Calculated properties

compound & space group & method & result \\
\hline
Mn5CuO12 & C2/m, No. 12 & HSE06 hybrid DFT & magnitude of the largest Mn magnetic moment within atomic spheres 2.70 μB; magnitude of the largest Cu magnetic moment within atomic spheres 0.38 μB; magnitude of the largest O magnetic moment within atomic spheres 0.19 μB \\
Sn3Pt4MnLa2 & P-4m2, No. 115 & r2SCAN meta-GGA & nearest-neighbour Pt–Sn distance 2.60 Å; nearest-neighbour Mn–Pt distance 2.64 Å; nearest-neighbour La–Sn distance 3.46 Å \\